{"compound": "Ba2VO3F", "space_group": "Pmmn, orthorhombic", "method": "r²SCAN+U", "vibrational free energy (50 K) [meV/atom]": 48, "vibrational free energy (100 K) [meV/atom]": 45, "vibrational free energy (200 K) [meV/atom]": 31, "vibrational free energy (298 K) [meV/atom]": 8, "vibrational free energy (600 K) [meV/atom]": -102, "vibrational free energy (1000 K) [meV/atom]": -306}